First-principles data

r2SCAN meta-GGA run on tetragonal Ni4BeHg2Zn2 (I4/mmm) (remark: the magnetic order is undecided) finished: total magnetization per formula unit = 0.21 Bohr magnetons
r2SCAN meta-GGA run on K3PbF7 (Cm) finished: total magnetization per formula unit = 0.00 Bohr magnetons